DFT results

r²SCAN predicts that the neutral V_As defect (next to 5 Sc and 1 Ti) in scandium titanium arsenide (Sc₄TiAs₅) in #87 (40-atom cell, μi = μi(pure element)) has an E_form of 3.4 eV.

GGA-PBEsol gives the neutral V_Au defect (next to 4 Au and 8 Pd) in Pd-Au-Al compound Pd₄Au₃Al in #139 (32-atom cell, μi = μi(pure element)) an E_form of 1.6 eV.

r²SCAN+rVV10 predicts that the neutral Sc_Al defect in Sc-Mn-Al compound ScMnAl in #74 (36-atom cell, μi = μi(pure element)) (remark: doubtful: it includes the strain energy of another functional's geometry) has an E_form of -3.1 eV.

r²SCAN gives the neutral V_Ga defect (site 2 of 3) in indium gallium antimonide (In₄Ga₃Sb₇) in #44 (28-atom cell, μi = μi(pure element)) (remark: doubtful) an E_form of 2.5 eV.

LAK gives a neutral Se vacancy (site 3 of 3) in MgPb4Se5 in C2/m (30-atom cell, from the pure elements) (remark: doubtful: it includes the strain energy of another functional's geometry) an E_form of 2.5 eV.

BEEF-vdW gives the neutral V_Pd defect (14-fold site) in Pd-Ni-Ag-Sn compound Pd₃Ni₃Ag₂Sn₄ in #10 (24-atom cell, μi = μi(pure element)) (remark: doubtful: it includes the strain energy of another functional's geometry) an E_form of 0.6 eV.

GGA-PBEsol gives the neutral V_Mo defect (site 3 of 3) in Nb-Mo compound NbMo₅ in #12 (36-atom cell, Nb-rich growth conditions) an E_form of 3.6 eV.

BLYP predicts that the neutral V_Ta defect in tantalum tungsten carbide (Ta₂W₃C₅) in #38 (30-atom cell, μi = μi(pure element)) (remark: doubtful: it includes the strain energy of another functional's geometry) has an E_form of 4.2 eV.

r²SCAN predicts that a neutral Mg vacancy in CaMg2Au2 in P4/mmm (30-atom cell, from the pure elements) has an E_form of 0.8 eV.

PET-OMat-S (machine-learned potential) gives the neutral S_Pt defect in platinum sulfide (PtS₂) in #227 (24-atom cell, S-rich growth conditions) an E_form of 1.6 eV.

MACE-MPA-0 (machine-learned potential) predicts that a neutral N interstitial in Rh3Pt in Pm-3m (32-atom cell, Pt-rich) has an E_form of 1.4 eV.